DFT results

According to r2SCAN+SOC, YMgTl in No. 189 (remark: The undoped crystal's own electrons and holes change the coefficient by 10 μV/K or more up to 10²⁰ per cm³ at 300 K, up to 10²⁰ at 600 K and up to 10²¹ at 900 K, and the second set's often at heavier doping and lower temperature too. Those values, of which some even have their sign reversed, hang on the overlap, and on giving electrons and holes the same relaxation time. r2SCAN can close a real gap. HSE06 gives these bands no gap) has a undoped Seebeck coefficient with scattering by density of states (300 K) of 5 μV/K, a undoped Seebeck coefficient with scattering by density of states (600 K) of 13 μV/K and a undoped Seebeck coefficient with scattering by density of states (900 K) of 19 μV/K.

According to DFT (r2SCAN), BaRhZn$_{2}$ in No. 166 has a states at the Fermi level per eV per atom of its element (Ba 5d) of 0.60, a states at the Fermi level per eV per atom of its element (Rh 4d) of 0.48 and a states at the Fermi level per eV per atom of its element (Zn 3d) of 0.013.

At the r2SCAN with HSE06 band edges level, a-ZrO$_{2}$ covered by crystalline Zr$_{3}$MoC$_{4}$, with 4.5 O/nm² at the interface (remark: a learned potential made the glass; doubtful) shows a hole barrier of 4.224 eV.

According to DFT (PBEsol), the (100) surface plane of Y$_{2}$Rh$_{2}$Zn in No. 71 (10.2 Å film) has a surface energy of 1.53 J/m2.

According to DFT (r2SCAN), Sc$_{3}$Mo$_{2}$Si$_{3}$ in No. 193 has a field gradient Vzz (Sc) of -1.73 ×10²¹ V/m², a field gradient's asymmetry (Sc) of 0.33, a quadrupole coupling size (Sc) of 9.22 MHz, a highest NQR line (Sc) of 1.95 MHz, a field gradient Vzz (Mo) of -7.47 ×10²¹ V/m² and a field gradient's asymmetry (Mo) of 0.00.

At the hybrid DFT (HSE06) level, a nearest-neighbor F$_\text{O}$–C$_\text{O}$ pair in α-quartz SiO$_{2}$ in No. 154 (remark: C_O–F_O(0) has rearranged away from the named sites; the host may rearrange around F_O(0)) shows a binding energy (positive if they attract) (between neutral defects) of 4.58 eV.

According to r2SCAN+rVV10, KTlCdSe$_{2}$ in No. 12 has an electron mass (along c) of 0.38 m_e, an electron mass (along b) of 0.42 m_e and an electron mass (normal to the bc plane) of 25 m_e.

According to r2SCAN+rVV10, CsPuVSe$_{4}$ in No. 11 has an electrons per atom (filled shells, Cs 5p) of 6.0, a band centre from the valence band top (filled shells, Cs 5p) of -8.82 eV, an electrons per atom (filled shells, Pu 6d) of 2.1, an electrons per atom (filled shells, Pu 5f) of 5.4, a band centre from the valence band top (filled shells, Pu 5f) of -0.90 eV and an electrons per atom (filled shells, V 3d) of 3.7.